Simulation summary

Formula, Symmetry, Theory, Result
Pb3GeO5, "P21, no. 4", "at 0 K, r²SCAN", largest clamped Pockels coefficient r 1.50 pm/V; largest clamped n³r over the permittivity along the field 0.89 pm/V; clamped n³r in the best direction 16.6 pm/V
Nb4NiB, "P4/mcc, no. 124", r²SCAN+rVV10, highest plasma frequency of any direction 3.18 eV; difference between the highest and the lowest plasma frequency 1.04 eV
Rb2PoCl6, "P42/m, no. 84", r²SCAN+rVV10, density 3.05 g/cm³; energy above competing phases 51 meV/atom; cohesive energy 2.92 eV/atom
USbTe, P4/nmm, r²SCAN, density 9.19 g/cm³; energy above competing phases -121 meV/atom; cohesive energy 4.38 eV/atom; states at Fermi level 0.60 per eV per atom